1. BiSbS3, atomically thin sheet: PBE+D3 calculated electronic band gap 0.7 eV
2. 2H-MoTe2 (P63/mmc), atomically thin sheet, number of layers: 3: rev-vdW-DF2 (remark: doubtful) hole effective mass mh* harmonically averaged over directions 1.964 m₀
3. zincblende AlP, -1% equibiaxial strain in (001): GGA-PBEsol electron effective mass 0.32 m₀
4. MnFe2B3 (Pnma): r2SCAN meta-GGA total magnetic moment per atom 1.1 μ_B/atom
5. Sr3Pb5TeBr14 (Cm): HSE06+D3 ΔEf -1.5 eV/atom
6. hcp Cd (P63/mmc): GGA-PBEsol lowest zone-center optical phonon frequency (negative if imaginary) 37.77 cm^-1
7. Cu (Fm-3m), -1.6% biaxial strain in the (001) plane: GGA-PBEsol bulk resistivity × MFP, basal plane 6.494 10⁻¹⁶ Ω m², ρλ along the c-axis 6.370 10⁻¹⁶ Ω m², ΔE vs. the undeformed cell 2.815 meV/atom, average in-plane stress (tensile positive) -2.781 GPa
8. Li2SeS (P63mc): r2SCAN+rVV10 average volume per atom 18 Å³ per atom
9. Ca2(CN2)F2 (P-3m1): HSE06 hybrid DFT ΔEf -2.3 eV/atom
10. KPdCrF6 (R3): r2SCAN+U ΔEf -2.5 eV/atom
11. Zn2PBr (R3m), sheet, 4 layers: DFT-LDA energy of cleavage 0.2 J/m^2
12. ScC2O4Cl3 (C2/m): r2SCAN+rVV10 average volume per atom 19 Å³ per atom
13. NaNbO3 (Pmc21): GGA-PBE total magnetic moment per atom 0.0 μ_B/atom
14. CuGaSnSe4 (I-4): r2SCAN+rVV10 mass density 5.46 g/cm3, atomization energy per atom 3.56 eV/atom [experiment: CuGaSnSe4 (tetragonal): density = 5.42 g/cm³ (calculated from X-ray cell)]
15. Mg in Al24Ga12N36: HSE06 with charge correction, and PBE+U band edges corrected to HSE06 Et − Ev 0.5941 eV
16. Rb2Ti3Ru3Te6 (P-6): r2SCAN meta-GGA calculated electronic band gap 0.1 eV
17. NiMnI4 (Imma): r2SCAN+U mass density 5.19 g/cm3, energy above the convex hull of competing phases 16 meV/atom
18. Li2MgZrO4 (I-4m2): r2SCAN+rVV10 mass density 4.09 g/cm3, energy above the convex hull of competing phases 15 meV/atom, atomization energy per atom 5.79 eV/atom
19. HfZrO4 (P-4m2), ε_biax = +4.5% in the (001) plane, all other strains zero: GGA-PBEsol (remark: without LO-TO splitting) highest optical phonon frequency at Γ 604 cm^-1
20. Ta2Nb3 (R-3m): PET-OMat-S (machine-learned potential) lowest zone-center optical phonon frequency (negative if imaginary) 99.30 cm^-1
21. B2 IrAl (Pm-3m), at 8 GPa: GGA-PBEsol average vF 4.126 10⁵ m/s, intraband plasma frequency ωp (isotropic average) 4.361 eV, ⟨ρλ⟩ (orientational average) 23.57 10⁻¹⁶ Ω m²
22. RhPtAgAl3 (P4mm): GGA-PBEsol ρλ along the c-axis 22.38 10⁻¹⁶ Ω m²
23. GaInN2 (P3m1): PET-MAD-S 1.6 (machine-learned potential) average volume per atom 13 Å³ per atom
24. Ni2Be9B (R3m): r2SCAN meta-GGA calculated electronic band gap 0.0 eV